{"formula": "YTi3B8", "sg": "P6/mmm", "xc": "r²SCAN", "ΔH_f [eV/atom]": -0.90}
{"formula": "SrFeNpO5", "sg": "C2/c", "xc": "r2SCAN+U", "ΔH_f [eV/atom]": -2.85}
{"formula": "CsSrP", "sg": "P4/nmm", "xc": "r²SCAN", "ΔH_f [eV/atom]": -0.91}
{"formula": "MnCr2F8", "sg": "I-42m", "xc": "r2SCAN+U", "ΔH_f [eV/atom]": -2.98}
{"formula": "CaCeCuSe3", "sg": "Cmcm", "xc": "r2SCAN+rVV10", "ΔH_f [eV/atom]": -1.72}
{"formula": "Cs2TeN2", "sg": "R-3m", "xc": "DFT-LDA", "ΔH_f [eV/atom]": -0.73}
{"formula": "Ta5VSb2", "sg": "P-4m2", "xc": "r²SCAN", "ΔH_f [eV/atom]": -0.16}
{"formula": "BaBe2(BO3)2", "sg": "Fddd", "xc": "r²SCAN", "ΔH_f [eV/atom]": -2.95}
{"formula": "Ba2MnO3F", "sg": "P4/nmm", "xc": "r2SCAN+U", "ΔH_f [eV/atom]": -2.95}
{"formula": "ordered CaI1.5Br0.5", "sg": "P-3m1", "xc": "r2SCAN+rVV10", "ΔH_f [eV/atom]": -1.95}
{"formula": "SrxCa1−xTa2O6 (x = 0.667)", "sg": "Pnma", "case": "random mixed crystal", "xc": "r²SCAN", "ΔH_f [eV/atom]": -3.29}
{"formula": "TiOsCoGa", "sg": "F-43m", "xc": "HSE", "ΔH_f [eV/atom]": -0.51}
{"formula": "MgSbSe3", "sg": "R-3", "xc": "SevenNet-0+D3(BJ) (machine-learned potential)", "ΔH_f [eV/atom]": -0.49}
{"formula": "Zn3SnS4", "sg": "P4/mmm", "xc": "HSE", "ΔH_f [eV/atom]": -0.50}
{"formula": "NaSr2AcTe4", "sg": "P2/m", "xc": "r2SCAN+rVV10", "ΔH_f [eV/atom]": -1.83}
{"formula": "CsNaLi4Bi2", "sg": "P3m1", "xc": "GGA-PBEsol", "ΔH_f [eV/atom]": -0.46}
{"formula": "CuGe2O5", "sg": "C2/m", "xc": "r²SCAN", "ΔH_f [eV/atom]": -1.53}
{"formula": "Sc4Zr", "sg": "I4/m", "xc": "HSE", "ΔH_f [eV/atom]": 0.05}
{"formula": "Hf2ZrN4", "sg": "Cmcm", "xc": "r²SCAN", "ΔH_f [eV/atom]": -1.86}
{"formula": "Ti5RhGa2", "sg": "I4/mmm", "xc": "r²SCAN", "ΔH_f [eV/atom]": -0.45}
{"formula": "Co6Pd2Sn3Sb", "sg": "Pmm2", "xc": "DFT-LDA", "remark": "doubtful: it includes the strain energy of another functional's geometry", "ΔH_f [eV/atom]": -0.01}
{"formula": "Na3Tl5I8", "sg": "R-3m", "xc": "r2SCAN+rVV10", "ΔH_f [eV/atom]": -0.98}
{"formula": "(AlxAs1−x)2O3 (x = 0.625)", "sg": "R-3c", "case": "random mixed crystal", "xc": "r²SCAN", "remark": "The cell didn't keep the structure that is given, since its atoms moved up to 2.1 Å from their sites, so its values are those of a distorted form; The semilocal gap was 0.09 eV narrower at other k-points than at the end members' valleys, so the gap is too wide by about that", "ΔH_f [eV/atom]": -2.36}
{"formula": "Pd2CuSn", "sg": "P4/mmm", "xc": "MACE-MPA-0 (machine-learned potential)", "ΔH_f [eV/atom]": -0.35}
{"formula": "PdCrO2", "sg": "R-3m", "xc": "PBE+D3", "ΔH_f [eV/atom]": -1.36}
{"formula": "Sc2RuC2", "sg": "P4/mbm", "xc": "r²SCAN", "ΔH_f [eV/atom]": -0.51}
{"formula": "CdHg5Se2Te4", "sg": "Cm", "xc": "MACE-MPA-0 (machine-learned potential)", "ΔH_f [eV/atom]": -0.25}
{"formula": "InTa3B8", "sg": "P6/mmm", "xc": "r²SCAN", "ΔH_f [eV/atom]": -0.44}
{"formula": "Na2Ti5O10", "sg": "Cmcm", "xc": "r²SCAN", "ΔH_f [eV/atom]": -3.03}
{"formula": "C14H12MnNO3", "sg": "P-1", "xc": "r2SCAN+rVV10", "ΔH_f [eV/atom]": -0.20}
{"formula": "TlCuTiSe3", "sg": "P21/m", "xc": "mBEEF", "remark": "doubtful: it includes the strain energy of another functional's geometry", "ΔH_f [eV/atom]": -0.76}
{"formula": "Li3NpS3", "sg": "R-3", "xc": "r²SCAN", "ΔH_f [eV/atom]": -1.72}